Calculated properties

1. Np(PO4)F in C2/m: r2SCAN mean electron effective mass 45.00 m_e
2. K2MnI2Br2 in C2/m: r2SCAN+U+rVV10 mean electron effective mass 1.70 m_e
3. Al5P3As2 in Imm2: HSE06 (remark: doubtful) mean electron effective mass 0.32 m_e
4. Ga2S5 in No. 12: r2SCAN+rVV10 mean electron effective mass 0.34 m_e
5. Ge7S2Se2Te3 in No. 166: LDA (remark: doubtful: the gap is so narrow that the bands may be inverted) mean electron effective mass 0.09 m_e
6. O-form phosphorus pentoxide: r2SCAN mean electron effective mass 0.55 m_e
7. C15H12N4O2 in No. 2: r2SCAN+rVV10 mean electron effective mass 12.00 m_e
8. α-lithium iron phosphate: r2SCAN+U mean electron effective mass 38.00 m_e
9. Sr2MgH6 in No. 164: PBEsol (remark: doubtful) mean electron effective mass 0.40 m_e
10. KBaHgAs in F-43m: r2SCAN mean electron effective mass 0.20 m_e
11. MgLi2SiSe4 in No. 121: OFR2 mean electron effective mass 0.27 m_e
12. Li3CuTe2 in No. 72: r2SCAN mean electron effective mass 0.75 m_e
13. Cs2NbF7 in C2/c: r2SCAN mean electron effective mass 26.00 m_e
14. LiAgPdF6 in P-31c: r2SCAN mean electron effective mass 5.10 m_e
15. Li4IrO4 in No. 87: HSE06 (remark: not the ground state; doubtful) mean electron effective mass 3.65 m_e
16. Pb2Cd2ZnSe5 in Cm: PBEsol mean electron effective mass 0.87 m_e
17. AgNCO in P21/m, at 3 GPa: PBEsol+D3(BJ) mean electron effective mass 1.59 m_e
18. Ca2InMoO6 in No. 12: r2SCAN+U mean electron effective mass 1.10 m_e
19. CdAl2O4 in Imma: HSE03 mean electron effective mass 0.32 m_e
20. AlH2P3O10 in No. 14: r2SCAN mean electron effective mass 0.53 m_e
21. CuGaSi2O6 in No. 146: TASK mean electron effective mass 0.41 m_e
22. CsRb2P in No. 225: SG4 mean electron effective mass 0.16 m_e
23. Ge2SiS4 in No. 14: r2SCAN+rVV10 mean electron effective mass 0.86 m_e
24. Ac2ScInO6 in No. 14: r2SCAN mean electron effective mass 0.40 m_e